According to r²SCAN+U, monoclinic Na2HgNiF6 in P21/c has an avg. spin mag. moment per Ni (own + induced) of 2 μ_B. At the r²SCAN+rVV10 level, monoclinic Pt3CrTe8 in C2/m shows an absolute value of the spin moment μS at the Cr site (SOC included) of 3.03 μ_B. According to r²SCAN, monoclinic potassium aluminium tetrafluoride (KAlF4) in P21/m has a G-modulus of 25.8 GPa, a Young's modulus E of 65.2 GPa, a Poisson's ratio of 0.26, a density of 2.89 g/cm^3, a bulk modulus B of 45.6 GPa and a universal elastic anisotropy index of 5.3. According to r²SCAN, tetragonal BaRu2Ge2B in P4/mmm has a B0 of 96 GPa. At the r²SCAN level, cubic V6NiPd in Pm-3 shows an electric field gradient Vzz at V of 2.25 ×10²¹ V/m², a V-site field-gradient asymmetry parameter of 0.29, a V NQCC (absolute value) of 2.83 MHz, a highest zero-field quadrupole resonance frequency of the V nuclei of 0.601 MHz, an electric field gradient Vzz at Ni of 0.35 ×10²¹ V/m² and a Ni-site field-gradient asymmetry parameter of 0.53. At the r²SCAN+rVV10 level, monoclinic Ba2AgAlS4 in P21/c shows an Al a-axis RMS displacement at 298 K of 0.091 Å, a root-mean-square displacement of aluminum atoms along b at 298 K of 0.104 Å, a 298 K rms displacement ⟨u_c²⟩^(1/2) of aluminum atoms of 0.094 Å, a S a-axis RMS displacement at 298 K of 0.104 Å, a root-mean-square displacement of sulfur atoms along b at 298 K of 0.143 Å and a 298 K rms displacement ⟨u_c²⟩^(1/2) of sulfur atoms of 0.109 Å. According to r²SCAN, V_Sn× in orthorhombic BaSn in Cmcm (Sn-rich) has an unrelaxed defect formation energy of 2.11 eV. According to PBEsol on HSE06 bands + spin-orbit coupling, p-type conduction in magnesium monoxide (MgO) has a total DOS mass md* at T = 300 K of 3.7 m₀, a band-edge effective density of states at T = 300 K of 18 ×10¹⁹ per cm³, a S (model, 1e18 cm⁻³, 300 K) of 630 μV/K, a calculated maximum power factor S²σ at T = 300 K of 16 μW/(cm K²), an electronic dielectric constant of 2.90 and a static dielectric constant of 10.0. At the PBEsol level, orthorhombic Hf3GeO8 in Pmmm shows a lowest Γ-point phonon frequency excluding acoustic modes (imaginary reported as negative) of 55.12 cm^-1, an orientationally averaged electronic relative permittivity εr,∞ of 4.911 and a long-wavelength refractive index n∞ averaged over polarisation directions of 2.216. At the r²SCAN level, orthorhombic Sr3Cu2Sn7 in Cmmm shows an elastic constant C44 of 24.5 GPa, an elastic constant C55 of 31.3 GPa and an elastic constant C66 of 32.0 GPa. At the HSE06 level, monoclinic Tl3U2PuS6 in C2/m shows a calculated minimum direct band gap of 0.92 eV. At the r²SCAN level, tetragonal La8Si5Bi in I-4 shows a NN La–Si separation of 3.05 Å and a NN La–Bi separation of 3.25 Å. At the r²SCAN+rVV10 level, the (001) surface of CdIn2SnAs4 in I-42m (ending in CdSn over 2 As) shows an electron work function of 4.31 eV. According to r²SCAN, rhombohedral V2PtC in R-3m has an energy width ΔE of the hyperbolic window of 0.00 eV and a mean ε2 over 800–2500 nm (interband only, no Drude term) of 42. According to r²SCAN, BaCaPd4Sn2 in P-6m2 has an optical reflectivity R at 450 nm of 35 %, an optical reflectivity R at 550 nm of 45 %, an optical reflectivity R at 633 nm of 54 % and an optical reflectivity R at 650 nm of 58 %. At the r²SCAN level, La3Ru8P8 in P4/mmm shows a resistivity–mean free path product along the worst axis of 37.2 ×10⁻¹⁶ Ω m².